PBE0 predicts that the H-La pair (H_i–La_Zr) in zircon (ZrSiO4) has a transition level above valence band (+2/0) of 0.55 eV and a transition level above valence band (0/-2) of 5.37 eV.
HSE06 gives a vacancy on the O sublattice in TiSnO3 (titanium tin oxide) (P2_1/m, monoclinic) (site 2e at 0.81 0.25 0.33) a transition level above valence band (+2/+1) of 1.44 eV, a transition level below conduction band (+2/+1) of 1.64 eV, a transition level above valence band (+1/0) of 2.03 eV, a transition level below conduction band (+1/0) of 1.05 eV, a transition level above valence band (0/-1) of 2.15 eV and a transition level below conduction band (0/-1) of 0.93 eV.
HSE06 gives the Ga-Fe pair (Ga_i–Fe_Ga) in wurtzite gallium(III) nitride (remark: Fe_Ga–Ga_i(+2) has rearranged away from the named sites; Fe_Ga–Ga_i(+1) has rearranged away from the named sites) a transition level above valence band (+2/+1) of 1.80 eV and a transition level below conduction band (+2/+1) of 1.40 eV.
r2SCAN+rVV10 with HSE06 band edges gives Mg at the Cu position in Cu3Ga3Te4Se2 (C2, monoclinic) (site 4c at 0.04 0 0.29) a transition level above valence band (+1/0) of 1.30 eV and a transition level below conduction band (+1/0) of 0.01 eV.
HSE06 gives N on O's site in O1-NiO2 (P-3m1) a transition level above valence band (0/-1) of 1.62 eV and a transition level below conduction band (0/-1) of 0.87 eV.
r2SCAN with HSE06 band edges gives a Li interstitial defect in anti-ReO3 copper(I) nitride a transition level above valence band (+1/0) of 0.85 eV and a transition level below conduction band (+1/0) of 0.02 eV.
r2SCAN+rVV10 with HSE06 band edges predicts that Sb vacancy in GaAl3Sb4 (P-43m) has a transition level above valence band (+1/-1) of 0.48 eV and a transition level below conduction band (+1/-1) of 0.65 eV.
HSE06 predicts that the H-Mg pair (H_i–Mg_Zr) in m-zirconium dioxide (remark: the host may rearrange around Mg_Zr–H_i(+1)) has a transition level above valence band (+1/-1) of 1.10 eV and a transition level below conduction band (+1/-1) of 4.11 eV.
r2SCAN predicts that interstitial C next to interstitial F in 4H-SiC (P63mc) (remark: the host may rearrange around C_i–F_i(0)) has a transition level above valence band (0/-1) of 1.93 eV.
DD-RSH-CAM gives Ta on Y's site in Y3TaO7 (C2221) (site 8c at 0.23 0.27 0.26) a transition level above valence band (-2/-3) of 5.18 eV, a transition level below conduction band (-2/-3) of 1.33 eV, a transition level above valence band (-3/-4) of 5.23 eV and a transition level below conduction band (-3/-4) of 1.27 eV.
HSE06 gives the vacancy-S pair (V_In–S_As) in CuAu-I ordered In0.5Ga0.5As (P-4m2, tetragonal) (an ordered alloy) a transition level above valence band (0/-1) of 0.15 eV, a transition level below conduction band (0/-1) of 0.48 eV, a transition level above valence band (-1/-2) of 0.48 eV and a transition level below conduction band (-1/-2) of 0.15 eV.
r2SCAN with HSE06 band edges predicts that Sm at the Ag position in fischesserite Ag3AuSe2 (remark: further charges may be stable; 4f levels left out) has a transition level above valence band (+2/+1) of 0.86 eV, a transition level below conduction band (+2/+1) of 0.03 eV, a transition level above valence band (+1/0) of 0.88 eV and a transition level below conduction band (+1/0) of 0.01 eV.
HSE06 predicts that C on O's site next to C on O's site in alpha-quartz SiO2 (P3221) (remark: C_O–C_O(-2) has rearranged away from the named sites; C_O–C_O(-4) may not be converged) has a transition level above valence band (-2/-4) of 7.72 eV and a transition level below conduction band (-2/-4) of 0.06 eV.
r2SCAN with HSE06 band edges predicts that a H interstitial defect in rutile stannic oxide (P4_2/mnm, tetragonal) has a transition level above valence band (+1/0) of 2.82 eV and a transition level below conduction band (+1/0) of 0.03 eV.
r2SCAN+rVV10 with HSE06 band edges gives La at the Sr position in Sr4SbAsO (I4mm, tetragonal) (site 4b at 0 0.5 0.16) a transition level above valence band (+1/0) of 1.73 eV and a transition level below conduction band (+1/0) of 0.01 eV.
HSE06 gives the vacancy-Sb pair (V_Si–Sb_Si) in zincblende Si0.5Ge0.5 (F-43m, cubic) (an ordered alloy) (remark: Sb_Si–v_Si(-1) can rearrange into a lower defect; Sb_Si–v_Si(-2) can rearrange into a lower defect; Sb_Si–v_Si can rearrange into a lower defect) a transition level above valence band (-1/-2) of 0.77 eV and a transition level below conduction band (-1/-2) of 0.32 eV.
DD-RSH-CAM predicts that a Ga-on-Sr antisite in Sr3Ga4O9 (strontium gallium oxide) (P-1, triclinic) (site 2i at 0.31 0.21 0.46) has a transition level above valence band (+1/-1) of 5.34 eV and a transition level below conduction band (+1/-1) of 1.42 eV.
PBE0 predicts that N vacancy in Si2N2O (Cmc21) (remark: v_N can rearrange into a lower defect) has a transition level above valence band (-1/-2) of 6.56 eV.
r2SCAN gives the H-Au pair (H_i–Au_Si) in diamond cubic silicon a transition level above valence band (+1/0) of 0.07 eV, a transition level above valence band (0/-1) of 0.45 eV and a transition level above valence band (-1/-2) of 0.81 eV.
r2SCAN with HSE06 band edges gives Zr at the La position in La2ScAlO6 (lanthanum scandium aluminum oxide) (P2_1/c, monoclinic) a transition level above valence band (+1/0) of 4.98 eV, a transition level below conduction band (+1/0) of 0.93 eV, a transition level above valence band (0/-1) of 5.11 eV, a transition level below conduction band (0/-1) of 0.80 eV, a transition level above valence band (-1/-2) of 5.64 eV and a transition level below conduction band (-1/-2) of 0.27 eV.
r2SCAN+rVV10 with HSE06 band edges gives Cd vacancy in Cd5SeS4 (R3m) (site 3a at 0 0 0) (remark: further charges may be stable) a transition level above valence band (-1/-2) of 1.22 eV and a transition level below conduction band (-1/-2) of 0.50 eV.
HSE06 predicts that the Y-N pair (Y_Al–N_O) in α-aluminum oxide (remark: N_O–Y_Al(+4) may not be converged; the host may rearrange around N_O–Y_Al(+3); the host may rearrange around N_O–Y_Al(+4)) has a transition level above valence band (+4/+3) of 0.46 eV and a transition level below conduction band (+4/+3) of 7.65 eV.
r2SCAN gives the Si-N pair (Si_Al–N_O) in rhombohedral LAO (R-3c, rhombohedral) a transition level above valence band (+4/+1) of 0.34 eV and a transition level above valence band (+1/0) of 1.04 eV.
r2SCAN+rVV10 with HSE06 band edges gives Br at the Se position in 4H-gallium(II) selenide (site 2a at 0 0 0.36) a transition level above valence band (+1/0) of 1.19 eV, a transition level below conduction band (+1/0) of 0.67 eV, a transition level above valence band (0/-1) of 1.25 eV and a transition level below conduction band (0/-1) of 0.61 eV.